Computed values

Calculations on Zn2Rh5Fe (I4/mmm) with r²SCAN + SOC yield an anisotropy constant K of -1.15 MJ/m³ and a magnetocrystalline energy of -0.77 meV per magnetic atom.